Computed values

Compound & Symmetry & Case & Theory & Mean width of the phonons, as a share of their frequency, in r2SCAN+U at 300 K [%] & Share of the lattice thermal conductivity that is tunnelling between modes in r2SCAN+U at 300 K [%] \\
\hline
Zn$_{5}$Ni$_{2}$O$_{9}$ & I4$_{1}$/acd, #142 & temperature: 300 & Boltzmann equation in r2SCAN+U & 3.4 & 26 \\